First-principles data

## alpha-MoZnO4
r²SCAN results
stiffness coefficient c44: 25.9 GPa
stiffness coefficient c55: 23.8 GPa
stiffness coefficient c66: 30.7 GPa
stiffness coefficient c14: 6.4 GPa
stiffness coefficient c15: 1.5 GPa
stiffness coefficient c16: 7.9 GPa

## CoZrSc2 (space group Cmcm, no. 63)
r²SCAN results
K_0: 78 GPa

## ScSnO (space group P4/nmm), (001) surface
RPBE results
remark: on the Sc side of (001), next to Sc
DFT-RPBE energy of side-by-side H2 dissociation products: -0.48 eV

## Zr5C4 (space group R-3m), neutral Zr vacancy, site 6c at 0 0 0.2, Zr-rich
r²SCAN results
defect formation energy without geometry optimisation: 4.36 eV
net moment change: -1.6 Bohr magnetons

## MgBiO3 (space group R3, no. 146)
derived from HSE06, and from the study of self-trapping (r²SCAN, with the carrier's self-interaction removed), with any spin-orbit correction results
computed energy gap, corrected for any spin-orbit coupling, minus the depth of the self-trapped hole (STH) state measured from the VBM: 0.94 eV

## GaPtGe (space group F-43m, no. 216)
r²SCAN results
bare Drude plasma energy: 6.96 eV
lowest plasmon frequency: 15.60 eV
Q_LSP (−ε′/ε″) at 633 nm: 0.40
solar absorptance α_s (opaque): 35 %
daylight transmittance of a 10 nm film: 30 %
average interband dielectric loss factor ε″ over the 800–2500 nm band: 19

## Zr3S4Te2 (space group P-3m1), at 1.5 GPa
LDA+SOC results
near-Fermi-level density of states (DOS, window half-width ≈ 0.2 eV): 0.272 states/eV per atom

## LiNiScF6 (space group P42nm)
r²SCAN+U results
opposite-spin valence band edge below the VBM: 0.20 eV
energy of the other spin channel's band edge above the conduction band minimum: 0.80 eV

## AlNb2 (space group I4/mmm, no. 139), cell parameters taken from Nb2In
r²SCAN-L results
near-Fermi-level density of states (DOS, window half-width ≈ 0.2 eV): 1.050 states/eV per atom
avg. Fermi velocity v_F: 2.844 10⁵ m/s

## OsMo2Ta3 (space group Cmmm, no. 65)
r²SCAN+DMFT at 600 K with a fixed double counting results
spectral weight on magnetic ions normalised to the total at the poorer edge of the DMFT energy gap, assigned 0 if there is no gap or a broad band sets it: 0.00 %

## Sc2Ga2InN5 (space group Immm)
vdW-DF2 results
remark: doubtful: the cell and its end members may not have kept one structure
formation energy referenced to the Immm phases of Sc4InN5 and Ga4InN5: 17.20 meV/atom

## Ga3Co8Fe4Ge (space group R-3m, no. 166)
r²SCAN results
shortest Co–Ge distance: 2.43 Å
shortest Fe–Co distance: 2.43 Å
shortest Co–Ga distance: 2.46 Å